Computed values

Q: What does EAM (force field) give for Ag5AuCu2 in I4/mmm?
A: The unit-cell volume (16 atoms) is 254.1 Å³.

Q: What does rev-vdW-DF2 give for PtSnBr₆ in P1?
A: The volume of the unit cell is 248.6 Å³ and the number of atoms in the cell is 8.

Task: estimate the PET-MAD-S 1.6 (machine-learned potential) result for ZrN in P6₃/mmc.
Answer: volume of the conventional unit cell 48.07 Å³ and number of atoms in the cell 4

Q: What does vdW-DF-cx give for hexagonal Mn5Si3 in P63/mcm?
A: The volume of the conventional unit cell (16 atoms) is 179.2 Å³.

Q: What does DFT (r2SCAN) give for Ba₃BN₃ in P4/mmm?
A: The unit cell volume (7 atoms) is 147.7 Å³ and the volume per atom is 21.10 Å³.

Task: estimate the DFT (r2SCAN) result for Ca2Rh12Sn7 in P-6.
Answer: conventional cell volume 382.0 Å³ and number of formula units Z 1

Task: estimate the DFT (PBEsol) result for TmAg₄Zn in Cmc2₁.
Answer: unit cell volume 426.0 Å³ and number of atoms in the cell 24

Q: What does DFT (r2SCAN) give for SrPd₄CuSb₂ in R3̄m?
A: The cell volume V (hexagonal axes, 24 atoms) is 474.2 Å³.

Q: What does PET-OMat-S (machine-learned potential) give for NaSb in P2₁/c?
A: The unit cell volume is 489.8 Å³ and the number of formula units Z is 8.

Q: What does DFT (PBE) give for Ca₂PtSi in Amm2?
A: The volume of the conventional unit cell is 197.8 Å³, the number of formula units Z is 2 and the volume per atom is 24.73 Å³.

Task: estimate the hybrid DFT (HSE06) result for HfZr₃Ni₂ in P4mm.
Answer: unit cell volume 110.0 Å³ and number of formula units Z 1

Task: estimate the hybrid DFT (HSE06) result for RbK2TlI4 in P2/m.
Answer: unit cell volume 375.3 Å³, number of formula units Z 1 and volume per atom 46.92 Å³